Task: estimate the r2SCAN shifted to the HSE06 gap result for trigonal AlPaTiO$_{6}$ (P$\bar{3}$1c, trigonal).
Answer: optical absorption edge at 1 μm⁻¹ (direct transitions only) 4.63 eV, computed blueshift of the absorption onset from the bandgap 0.14 eV, optical absorption edge at 10 μm⁻¹ (direct transitions only) 4.97 eV, linear absorption coefficient (direct transitions, 589 nm) 0.00 per μm and theoretical maximum power conversion efficiency of a 0.5 μm thick solar cell from direct absorption 0.0 %